DFT results

## GaNa3F6 (No. 206)
HSE06 results
remark: with a line 98% as strong at 262 cm⁻¹
frequency of the strongest infrared line in HSE06: 466 cm⁻¹